Simulation summary

At the PET-OMat-S (machine-learned potential) level, ScZr2MgN (P4/mmm) (+2.4% biaxial strain in the (001) plane) shows an elastic strain energy of 15.90 meV per atom and an average in-plane normal stress (+ tensile, − compressive) of 5.489 GPa.
According to PET-MAD-S 1.6 (machine-learned potential), ordered Ta₀.₂₅Nb₀.₇₅VAl (No. 25) (+0.5% (001) biaxial strain) has an elastic strain energy of 0.508 meV per atom and an average in-plane normal stress (+ tensile, − compressive) of 0.993 GPa.
According to MEAM (force field), B19 MoPt (+0.5% [001] uniaxial strain) has an elastic strain energy of 0.297 meV per atom and a σ (uniaxial, tension positive) of 1.274 GPa.
According to r²SCAN, SrSnO3 (Cmcm) (+0.8% uniaxial strain along [100]) has an elastic strain energy of 0.812 meV per atom and a σ (uniaxial, tension positive) of 2.442 GPa.
At the r²SCAN level, GeSe₂ (No. 43) (-2.4% (100) biaxial strain) shows an elastic strain energy of 4.159 meV per atom and an average in-plane normal stress (+ tensile, − compressive) of -0.889 GPa.
At the SevenNet-0+D3(BJ) (machine-learned potential) level, C₂H₁₂F₆N₆Ti (No. 12) ((001)-plane biaxial strain: +2.4%, cell clamped out of plane) shows an elastic strain energy of 2.825 meV per atom and an average in-plane normal stress (+ tensile, − compressive) of 1.724 GPa.
According to SevenNet-0 (machine-learned potential), IrSbP (P21/c) (-1.5% biaxial strain in the (001) plane) has an elastic strain energy of 3.941 meV per atom and an average in-plane normal stress (+ tensile, − compressive) of -2.162 GPa.
At the MACE-MPA-0 (machine-learned potential) level, CrMoRu₆ (No. 187) (+3% strain along the [11-20] axis, no transverse cell relaxation) shows an elastic strain energy of 18.62 meV per atom and a σ (uniaxial, tension positive) of 13.58 GPa.
At the LDA level, Hg₃SSe₂ (No. 156) (-1.6% [11-20] uniaxial strain) shows an elastic strain energy of 0.814 meV per atom and a σ (uniaxial, tension positive) of -0.639 GPa.
At the MACE-MPA-0 (machine-learned potential) level, TiVSi (No. 129) (-1% [100] uniaxial strain) shows an elastic strain energy of 0.020 meV per atom and a σ (uniaxial, tension positive) of -0.079 GPa.
At the GFN1-xTB (tight binding) level, CoNb6 (I4/mmm) (-0.75% uniaxial strain along [001]) shows an elastic strain energy of 0.084 meV per atom and a σ (uniaxial, tension positive) of -0.667 GPa.
According to PBEsol, WAu₄ (No. 87) (-1% [100] uniaxial strain) has an elastic strain energy of 0.384 meV per atom and a σ (uniaxial, tension positive) of -0.691 GPa.